Q: What does r²SCAN give for InAl₃N₂As₂ (Cm) (remark: without LO-TO splitting)?
A: The highest phonon wavenumber at q = 0 (without LO–TO splitting) is 520 cm⁻¹.

Q: What does r²SCAN+rVV10 give for SrB₂Se₆ (Cmce)?
A: The energy above hull (E_hull) is 21 meV/atom, the cohesive energy is 4.05 eV/atom and the density is 4.41 g/cm^3.

Task: estimate the HSE06+SOC result for BaRh₂Ge₂ (I4/mmm).
Answer: electrical conductivity per relaxation time σ/τ of the undoped material at 300 K 230 ×10¹⁸ per Ω m s, electrical conductivity per relaxation time σ/τ of the undoped material at 600 K 230 ×10¹⁸ per Ω m s and electrical conductivity per relaxation time σ/τ of the undoped material at 900 K 230 ×10¹⁸ per Ω m s

Task: estimate the LDA result for PdIn₂ (Fm-3m) (remark: without LO-TO splitting).
Answer: highest phonon wavenumber at q = 0 (without LO–TO splitting) 162 cm⁻¹

Q: What does HSE06 give for V₃W₂ (Fmmm)?
A: The calculated bandgap is 0.00 eV.

Q: What does r²SCAN+rVV10 give for As₂Se₂S (C2/m)?
A: The K_0 is 25 GPa.

Task: estimate the r²SCAN result for Y₂FeGa₃ (P6₃/mmc).
Answer: average Bader volume of Y 16.4 Å^3, average Bader volume of Fe 17.2 Å^3 and average Bader volume of Ga 20.8 Å^3

Task: estimate the HSE06+SOC result for p-type conduction in Na₂ThF₆ (P321).
Answer: absolute Seebeck coefficient S(T = 900 K) at doping level N = 1e+18 cm⁻³ 845 μV K⁻¹, absolute Seebeck coefficient S(T = 900 K) at doping level N = 1e+19 cm⁻³ 647 μV K⁻¹, absolute Seebeck coefficient S(T = 900 K) at doping level N = 1e+20 cm⁻³ 449 μV K⁻¹ and absolute Seebeck coefficient S(T = 900 K) at doping level N = 1e+21 cm⁻³ 250 μV K⁻¹

Q: What does r²SCAN+rVV10 with HSE06 band edges give for a vacancy on the magnesium sublattice in MgCd₄S₅ (R3m) (in the growth that favours it most) (remark: further charges may be stable)?
A: The energy of defect formation with the Fermi level at the gap centre is 2.12 eV.

Q: What does r²SCAN give for SrHOF (P6₃mc) (+3% shear strain between [1-100] and [11-20])?
A: The CBM effective mass is 0.50 m₀.

Q: What does r²SCAN+U give for Na2CdUCl8 (P2/m)?
A: The electron density-of-states effective mass is 9.9 m₀, the effective DOS N_c (T = 300 K) is 7.8e+20 cm^-3, the separation between the lowest conduction band and the next one of the same spin is 0.00 eV, the energy separation to the opposite-spin conduction band minimum is 0.93 eV, the m_h is 31 m₀ and the hole DOS mass m_dh is 11 m₀.

Q: What does r²SCAN+U shifted to the HSE06 gap give for KNi₃AlSi₃O₁₀(OH)₂ (P1)?
A: The refractive index extrapolated to infinite wavelength is 1.65, the optical dielectric constant is 2.73, the real refractive index (589 nm) is 1.67, the birefringence Δn at long wavelengths is 0.002, the birefringence at a wavelength of 589 nm is 0.002 and the Abbe's number is 57.

Task: estimate the r²SCAN+rVV10 result for Np2SnCl8 (C2/m).
Answer: electron effective mass along the b axis 3.3 m₀ and electron mass 19° off the [10−1] direction 18 m₀

Q: What does r²SCAN give for DySCl (P2₁/c) (at 300 K)?
A: The κ_L is 2.7 W/(m·K), the lattice thermal conductivity κ_l in the absence of isotopic disorder is 2.7 W/(m·K), the phonon thermal conductivity for a grain size of 100 nm is 2.1 W/(m·K), the thermal diffusivity due to phonons is 1.7 mm²/s, the isochoric volumetric heat capacity is 1.58 MJ/(m³ K) and the heat-capacity-weighted anharmonic phonon linewidth as a percentage of frequency is 2.3.

Task: estimate the r²SCAN result for BiMgO₃ (Pnma).
Answer: density 7.86 g/cm^3

Task: estimate the r²SCAN result for SrAgSn₄ (P2₁/m).
Answer: average volume per atom 27.4 Å^3/atom

Q: What does r²SCAN with the coupling to phonons give for AgGaAl (P3m1) (spin-orbit: if heavy)?
A: The Sommerfeld coefficient γ (r2SCAN, SOC-corrected where applicable) is 2.68 mJ/(mol K²).

Task: estimate the r²SCAN result for CaTaNbIr₂ (I-4m2).
Answer: plasma frequency 3.65 eV, v_F,rms 4.34 ×10⁵ m/s, electrical resistivity times electron MFP 17.3 ×10⁻¹⁶ Ω m², lowest Drude plasma frequency 3.60 eV, ħω_p (max) 3.74 eV and ρλ product along the best axis 14.3 ×10⁻¹⁶ Ω m²

Task: estimate the r²SCAN+rVV10 shifted to the HSE06 gap result for OsSe₂Cl₁₂ (Fdd2).
Answer: refractive index extrapolated to infinite wavelength 2.26, optical dielectric constant 5.09, real refractive index (589 nm) 2.44, birefringence Δn at long wavelengths 0.044, birefringence at a wavelength of 589 nm 0.083 and direct absorption edge (α = 1 μm⁻¹) 1.51 eV

Task: estimate the r²SCAN result for the Sc₂CuAu(110) surface (Fm-3m) (Sc₂CuAu-terminated, with Sc₂CuAu beneath).
Answer: direction-averaged surface stress (tensile positive) 1.9 N/m

Q: What does TASK give for the (110) surface of NaAgC2 (P4/mmm) (15.8 Å film)?
A: The surface electron affinity (EA) is 2.78 eV.

Task: estimate the r²SCAN+SOC result for p-type conduction in ZrGeO₄ (I4₁/amd).
Answer: absolute Seebeck coefficient S(T = 300 K) at doping level N = 1e+18 cm⁻³ 697 μV K⁻¹, absolute Seebeck coefficient S(T = 300 K) at doping level N = 1e+19 cm⁻³ 499 μV K⁻¹, absolute Seebeck coefficient S(T = 300 K) at doping level N = 1e+20 cm⁻³ 307 μV K⁻¹ and absolute Seebeck coefficient S(T = 300 K) at doping level N = 1e+21 cm⁻³ 145 μV K⁻¹

Q: What does r²SCAN give for Zr₆VTe₂ (P-62m)?
A: The D(E_F) with spin-orbit interaction is 0.45 per eV per atom.

Task: estimate the PET-MAD-S 1.6 (machine-learned potential) result for CsAlF₄ (P4/mmm) (on the lattice of RbAlF4).
Answer: lowest ω_opt(Γ) (< 0 if imaginary) 104.8 cm⁻¹

Task: estimate the r²SCAN+rVV10 result for Se₂S (C2).
Answer: enthalpy of formation 0.04 eV/atom

Q: What does r²SCAN shifted to the HSE06 gap give for Li₇Nb₈O₂₄ (P1)?
A: The refractive index extrapolated to infinite wavelength is 2.18, the optical dielectric constant is 4.75, the real refractive index (589 nm) is 2.29, the birefringence Δn at long wavelengths is 0.068, the birefringence at a wavelength of 589 nm is 0.096 and the direct absorption edge (α = 1 μm⁻¹) is 2.39 eV.

Q: What does HSE06 give for BaAmCl6 (R-3)?
A: The calculated E_g (direct) is 1.86 eV.

Task: estimate the r²SCAN+rVV10 result for Fr2UO2S2 (C2/m).
Answer: electron density-of-states effective mass 22 m₀, effective DOS N_c (T = 300 K) 2.6e+21 cm^-3, energy of the next conduction band above the lowest one 0.00 eV, m_h 3.0 m₀, hole DOS mass m_dh 4.9 m₀ and 300 K effective density of valence-band states N_V 2.7e+20 cm^-3

Q: What does r²SCAN give for Pd₆GaAs (P4/mmm)?
A: The L* value is 85, the color coordinate a* is 0.00, the CIELAB b* is 0.00 and the C*_ab is 0.00.

Task: estimate the r²SCAN result for BaNi₂Si₂ (Cmcm).
Answer: average Bader volume of Ba 27.4 Å^3, average Bader volume of Ni 15.6 Å^3 and average Bader volume of Si 20.1 Å^3

Q: What does r²SCAN give for Li6PdH8 (Fm-3m)?
A: The calculated bandgap is 0.00 eV.

Q: What does r²SCAN give for HfGa₂Al₈ (Immm)?
A: The calculated bandgap is 0.00 eV.